With a hydrogen-like model (on r2SCAN's band mass), we obtain for V_Ag in BaAgSF in P4/nmm (remark: a hydrogen-like estimate) a defect's acceptor level by DD-RSH-CAM, above the valence-band top of 0.07 eV and a defect's deepest level by DD-RSH-CAM, from the nearer band edge of 0.07 eV.